{"formula": "film of TiO2 (101) [I4_1/amd] on SiO2 (10-10) [P3_221]", "xc": "r2SCAN+rVV10 with HSE06 band edges", "valence band lineup (film measured from the substrate) [eV]": 0.366, "conduction band lineup (film measured from the substrate) [eV]": -3.91}
{"formula": "Ni0.61Cu0.16Ca0.13Ti0.1 glass", "xc": "DFT-r2SCAN", "remark": "a learned potential made the glass", "mass density (ρ) [g/cm3]": 6.747, "formation energy per atom (E_form) [eV per atom]": -0.056}